With r2SCAN meta-GGA, we obtain for AgPbF6 [P-1, #2] (remark: the magnetic order is undecided) a magnetic moment of 1.00 μB per formula unit.

Calculations on Lu3Mg2Ga2TaO12 [I41/a, #88] with r2SCAN meta-GGA yield a total spin moment of 0.00 μB/formula unit.